Computed values

isotropic Eliashberg theory in r2SCAN run on Nb7Se2 (#139) finished: superconducting temperature by isotropic Eliashberg theory = 4.6 K